DFT results

Ge5Si4Ta (space group Cm) was studied in DFT (PBEsol), where its unit cell volume equals 442.9 Å³ and its number of atoms in the cell equals 20.
Within HSEsol, BaCaGe4Rh6 (space group P6/mmm) is found to have a unit cell volume of 205.3 Å³ and a number of atoms in the cell of 12.
Within r2SCAN+U, AsBiCu2O6 (space group Pnma) is found to have a unit cell volume (40 atoms) of 496.8 Å³ and a volume per atom of 12.42 Å³.
Within PET-OMat-S (machine-learned potential), AsHgInSe (space group R3m) is found to have a unit cell volume (hexagonal axes, Z = 3) of 363.0 Å³.
MoW3 (space group Immm) was studied in r2SCAN+SOC, where its unit cell volume (8 atoms) equals 126.8 Å³.
AuInPdPt (space group Pmm2) was studied in PET-MAD-S 1.6 (machine-learned potential), where its unit cell volume (Z = 1) equals 67.65 Å³.
monoclinic O3W (space group P2_1/c) was studied in DFT (PBEsol), where its unit cell volume equals 440.0 Å³ and its number of formula units Z equals 8.
Within r2SCAN+rVV10, K2SiTe4Tl2 (space group C2/c) is found to have a unit cell volume of 1363 Å³ and a number of atoms in the cell of 36.
MnGa2TeSe3 (space group P1) was studied in r2SCAN+rVV10, where its unit cell volume equals 183.8 Å³ and its number of formula units Z equals 1.
Within DFT (PBE), CdIn2Se4 (space group Aem2) is found to have a unit cell volume (Z = 4) of 852.0 Å³ and a volume per atom of 30.43 Å³.
Within DFT (PBE), LuHfIr (space group P4/nmm) is found to have a unit cell volume of 136.3 Å³ and a number of atoms in the cell of 6.
Cu2CdGeSTe3 (space group Cm) was studied in HISS, where its unit cell volume equals 418.1 Å³, its number of atoms in the cell equals 16 and its volume per atom equals 26.13 Å³.
Within r2SCAN+U, AsBiNiO5 (space group P-1) is found to have a unit cell volume (Z = 2) of 209.1 Å³.
Li2O (space group Fm-3m) was studied in DFT (r2SCAN), where its unit cell volume equals 95.64 Å³ and its number of formula units Z equals 4.
AlAs2Ga4N3 (space group P1) was studied in DFT (r2SCAN), where its unit cell volume equals 150.0 Å³ and its number of atoms in the cell equals 10.
Within hybrid DFT (HSE06), KNaO6At2 (space group R3) is found to have a unit cell volume (hexagonal axes) of 491.8 Å³ and a number of formula units Z of 3.
CdS2Zn (space group R3m) was studied in PBE+D3(BJ), where its unit cell volume (hexagonal axes) equals 270.6 Å³ and its number of formula units Z equals 3.
Mg3SeTe2 (space group Cc) was studied in r2SCAN+rVV10, where its unit cell volume (Z = 4) equals 737.0 Å³ and its volume per atom equals 30.71 Å³.
Within DFT (r2SCAN), DyO2ScSe (space group P2_1/m) is found to have a unit cell volume of 171.2 Å³, a number of formula units Z of 2 and a volume per atom of 17.12 Å³.
BrInS (space group Pmn2_1) was studied in DFT-LDA, where its unit cell volume equals 162.4 Å³ and its number of atoms in the cell equals 6.
Within hybrid DFT (HSE06), B6LaRu12 (space group R-3m) is found to have a unit cell volume (hexagonal axes, Z = 3) of 700.6 Å³.
Within DFT (PBEsol), BaAg2Se2 (space group P-3m1) is found to have a unit cell volume of 126.7 Å³ and a number of formula units Z of 1.
K2CrO4 (space group Fd-3m) was studied in r2SCAN+U, where its unit cell volume equals 906.6 Å³ and its number of formula units Z equals 8.
C7H5BrS2 (space group P2_1) was studied in rVV10, where its unit cell volume (Z = 2) equals 396.4 Å³.
Ba3O6Te (space group R-3) was studied in DFT (r2SCAN), where its unit cell volume (hexagonal axes) equals 512.7 Å³, its number of formula units Z equals 3 and its volume per atom equals 17.09 Å³.
ClILi6O2 (space group P4/mmm) was studied in MACE-MPA-0 (machine-learned potential), where its unit cell volume (10 atoms) equals 134.0 Å³.
Within DFT (r2SCAN), CoNiSi2 (space group Pmn2_1) is found to have a unit cell volume of 93.38 Å³ and a number of atoms in the cell of 8.
BaGa3La5 (space group I4/mmm) was studied in DFT (r2SCAN), where its unit cell volume (Z = 4) equals 1194 Å³ and its volume per atom equals 33.18 Å³.
Be2Gd (space group Fd-3m) was studied in DFT (PBE), where its unit cell volume (Z = 8) equals 362.4 Å³.
Within hybrid DFT (HSE06), Sc2Te (space group I4/mmm) is found to have a unit cell volume of 269.9 Å³, a number of formula units Z of 4 and a volume per atom of 22.49 Å³.
F4Sn (space group I4/mmm) was studied in DFT (PBE), where its unit cell volume (10 atoms) equals 152.6 Å³.
Within r2SCAN+SOC, Ge2Si2TaTi (space group C2/m) is found to have a unit cell volume of 182.8 Å³, a number of atoms in the cell of 12 and a volume per atom of 15.23 Å³.